- Ca3AlSb3 (Pnma): r2SCAN+rVV10 E_form -0.99 eV per atom